rhombohedral perovskite potassium metaniobate
functional: WC
volume of the unit cell (hexagonal axes): 193.0 Å³
number of formula units Z: 3

rhombohedral Li$_{17}$Sr$_2$ (R$\bar{3}$m)
functional: PBEsol
volume of the unit cell (hexagonal axes, 57 atoms): 1373 Å³

trigonal Be$_2$HgP$_2$ (P$\bar{3}$m1)
functional: r²SCAN+rVV10
volume of the unit cell (5 atoms): 76.80 Å³

orthorhombic Li$_2$CdCl$_4$ (Imma)
functional: r²SCAN+rVV10
volume of the unit cell: 589.7 Å³
number of atoms in the cell: 28

cubic Zr$_3$TaN (Pm$\bar{3}$m)
functional: HSEsol
volume of the unit cell (Z = 1): 88.16 Å³

RuCuAl (F-43m)
functional: PET-OMat-S (machine-learned potential)
volume of the unit cell (12 atoms): 194.4 Å³

tetragonal PtCu$_4$ (I4/m)
functional: BEEF-vdW
volume of the unit cell: 131.2 Å³
number of atoms in the cell: 10

cubic Sr$_2$HfPbO$_6$ (Fm$\bar{3}$m)
functional: SevenNet-l3i5 (machine-learned potential)
volume of the unit cell: 596.1 Å³
number of formula units Z: 4
volume per atom: 14.90 Å³

tetragonal AlNb$_2$Ru$_3$ (P4/mmm)
functional: BEEF-vdW
volume of the unit cell: 91.57 Å³
number of formula units Z: 1

Na2HfI6 (R-3)
functional: rev-vdW-DF2
volume of the unit cell (hexagonal axes, Z = 3): 1029 Å³

Fe4Cu3SmO12 (No. 204)
functional: r²SCAN+U
volume of the unit cell: 402.8 Å³
number of formula units Z: 2

rhombohedral Pd$_6$Ga (R$\bar{3}$)
functional: r²SCAN
volume of the unit cell (hexagonal axes, Z = 3): 313.5 Å³

MoIrGeSi (P4mm)
functional: PBEsol
volume of the unit cell: 55.42 Å³
number of formula units Z: 1

trigonal WTaS$_3$Se (P3m1)
functional: PBE+D3(BJ)
volume of the unit cell (6 atoms): 112.3 Å³

rhombohedral Zr$_3$TiZn$_8$ (R3m)
functional: PBEsol
volume of the unit cell (hexagonal axes): 562.5 Å³
number of formula units Z: 3
volume per atom: 15.63 Å³

trigonal Ga$_3$P$_2$As (P3m1)
functional: PBE
volume of the unit cell: 132.9 Å³
number of formula units Z: 1

orthorhombic Cd$_3$Hg$_2$S$_4$Te (Imm2)
functional: PET-MAD-S 1.6 (machine-learned potential)
volume of the unit cell (20 atoms): 548.2 Å³

anatase TiO2 (I41/amd)
functional: PBEsol
volume of the unit cell (Z = 4): 135.7 Å³

monoclinic ZnHfRuO$_6$ (P2/c)
functional: r²SCAN
volume of the unit cell: 808.6 Å³
number of atoms in the cell: 72

rhombohedral magnesium ferrite (MgFe$_2$O$_4$) (R$\bar{3}$m)
functional: r²SCAN+U+rVV10
volume of the unit cell (hexagonal axes, Z = 3): 233.9 Å³
volume per atom: 11.14 Å³

HfTiNbPd (P4mm)
functional: r²SCAN
volume of the unit cell: 70.55 Å³
number of formula units Z: 1
volume per atom: 17.64 Å³

tetragonal CaYZnIn (P4mm)
functional: r²SCAN
volume of the unit cell (Z = 1): 101.6 Å³

PbCd2V2O8 (R-3m)
functional: PBE+U
volume of the unit cell (hexagonal axes, Z = 3): 538.6 Å³

hexagonal K$_2$Sc$_6$Te$_9$ (P6$_3$/mcm)
functional: r²SCAN+rVV10
volume of the unit cell: 1068 Å³
number of formula units Z: 2

SrBaPb2S6 (I-42m)
functional: PBEsol
volume of the unit cell: 558.6 Å³
number of atoms in the cell: 20

CsSnI2Br perovskite (P4/mmm)
functional: PBEsol
volume of the unit cell: 219.3 Å³
number of atoms in the cell: 5

rhombohedral Fe$_2$Co (R32)
functional: PET-MAD-S 1.6 (machine-learned potential)
volume of the unit cell (hexagonal axes, Z = 6): 177.4 Å³
volume per atom: 9.856 Å³

hexagonal Nb$_2$VCo (P$\bar{6}$m2)
functional: r²SCAN
volume of the unit cell: 181.8 Å³
number of atoms in the cell: 12

monoclinic Sc$_3$RhC$_4$ (C2/m)
functional: r²SCAN
volume of the unit cell: 370.9 Å³
number of atoms in the cell: 32
volume per atom: 11.59 Å³

trigonal Li$_3$LaAs$_2$ (P$\bar{3}$m1)
functional: HSE06
volume of the unit cell: 114.5 Å³
number of formula units Z: 1

chalcopyrite copper aluminum selenide
functional: r²SCAN
volume of the unit cell (16 atoms): 345.8 Å³

tetragonal HfTaGe (P4/nmm)
functional: PBE
volume of the unit cell: 111.1 Å³
number of atoms in the cell: 6
volume per atom: 18.52 Å³